Calculated properties

When Cu6ScY (P4/mmm, no. 123) is calculated with HSE, the frequency of the lowest Γ-point optical mode (negative values denote imaginary frequencies) is -50.44 cm^-1. We ran HSE on a (010) slab of N6TaTi5 (C2/m, no. 12) (slab thickness = 9.0 Å) (remark: doubtful: it includes the strain energy of another functional's geometry) and found that its surface formation energy is 2.6 J/m^2. When InS3Sb (R3m, no. 160) is calculated with r2SCAN+rVV10, the formation energy from the elements is -0.5 eV per atom. When MnP-type IrSi (Pnma) is calculated with r²SCAN, the N(EF) with SOC is 0.36 per eV per atom and the cohesive energy with SOC is 6.22 eV per atom. We ran BEEF-vdW on HfPtS6Ti (P3m1, no. 156) and found that its volume is 22 Å³/atom. When Ag6Au2Al (C2/m) is calculated with r²SCAN, the ε2 at 3 eV excluding the intraband (Drude) term is 4.2 and the ε2 at 5 eV excluding the intraband (Drude) term is 3.8. When B2GaP3 (Imm2, no. 44) is calculated with PET-MAD-S 1.6 (machine-learned potential), the volume is 14 Å³/atom. When Co3V2 (I4/mmm, no. 139) (at a pressure of 8 GPa) is calculated with PBEsol+DMFT, the theoretical energy band gap is 0.0 eV.